First-principles data

1. Ta₅As₄/Si (111): r2SCAN with HSE06 band edges (remark: this method failed its lab check) Schottky barrier Φ_n 0.46 eV, Schottky barrier Φ_p 0.66 eV
2. NaCl-type ThP (100) contact to rhombohedral GeTe (11-20): r2SCAN+rVV10 with HSE06 band edges (remark: this method failed a lab check: a barrier's change between two metals on one substrate) Schottky barrier Φ_n 0.31 eV
3. rhombohedral Pd₂₀Te₇ (01-12) contact to cubic SrF₂ (110): r2SCAN+rVV10 with HSE06 band edges (remark: this method failed a lab check: a barrier's change between two metals on one substrate) Schottky barrier Φ_n 4.32 eV, Schottky barrier Φ_p 4.76 eV
4. Cu₃Au (111) coating on antifluorite-structured Na₂O (111): r2SCAN+rVV10 with HSE06 band edges Schottky barrier Φ_n 2.55 eV
5. pyrite-type PdAs₂ (100) contact to hexagonal AlN (10-10): r2SCAN+rVV10 with HSE06 band edges (remark: this method failed a lab check: a barrier's change between two metals on one substrate) Schottky barrier Φ_n 2.88 eV, Schottky barrier Φ_p 2.76 eV
6. tetragonal HfSiS (001) contact to tetragonal NiF₂ (100): r2SCAN+rVV10 with HSE06 band edges (remark: this method failed a lab check: a barrier's change between two metals on one substrate) Schottky barrier Φ_n 1.73 eV, Schottky barrier Φ_p 4.26 eV
7. cubic MgPd (110) contact to orthorhombic P₂O₅ (100): r2SCAN+rVV10 with HSE06 band edges (remark: this method failed a lab check: a barrier's change between two metals on one substrate) Schottky barrier Φ_n 0.53 eV, Schottky barrier Φ_p 7.07 eV
8. amorphous Nd0.7Al0.3O1.5 on 4H-SiC: r2SCAN with hybrid band edges (remark: a learned potential made the glass; this method failed a lab check: barrier for electrons; 4f levels left out) band offset CBM(Nd₀.₇Al₀.₃O₁.₅) − CBM(4H-SiC) 0.657 eV
9. 1L MoSSe (Se side down) on a Rh (111) electrode: r2SCAN+rVV10 with HSE06 band edges (remark: this method failed a lab check: a barrier's change between two contacts, against spectra) Schottky barrier Φ_n 1.038 eV, Schottky barrier Φ_p 0.909 eV
10. Ag on InGaAs2(110): r2SCAN with HSE06 band edges (remark: this method failed a lab check: a barrier's change between two contacts on one III–V crystal; this method failed a lab check: a barrier's change between two nitrides or other such compounds on Si or Ge) Schottky barrier Φ_n 0.173 eV, Schottky barrier Φ_p 0.346 eV
11. Bi (0001) coating on rutile-structured MgF₂ (110): r2SCAN+rVV10 with HSE06 band edges Schottky barrier Φ_n 2.56 eV
12. amorphous La0.7Sc0.3O1.09N0.27 on 4H-SiC: r2SCAN with hybrid band edges (remark: a learned potential made the glass; this method failed a lab check: barrier for electrons) band offset CBM(La₀.₇Sc₀.₃O₁.₀₉N₀.₂₇) − CBM(4H-SiC) 0.105 eV
13. Pnma TiSi(110) on I-43d Bi4Si3O12(110): r2SCAN+rVV10 with HSE06 band edges (remark: this method failed a lab check: a barrier's change between two metals on one substrate) Schottky barrier Φ_n 1.47 eV, Schottky barrier Φ_p 3.36 eV
14. HfGa₃/In₂AsP (001): r2SCAN with HSE06 band edges (remark: this method failed its lab check) Schottky barrier Φ_n -0.14 eV, Schottky barrier Φ_p 0.89 eV
15. Sb (0001) coating on ZrO₂ (110) (polar orthorhombic hafnia type): r2SCAN+rVV10 with HSE06 band edges Schottky barrier Φ_n 2.87 eV
16. orthorhombic AuSn₄ (010) contact to monoclinic TiS₃ (10-1): r2SCAN+rVV10 with HSE06 band edges (remark: this method failed a lab check: a barrier's change between two metals on one substrate) Schottky barrier Φ_n 0.26 eV, Schottky barrier Φ_p 0.83 eV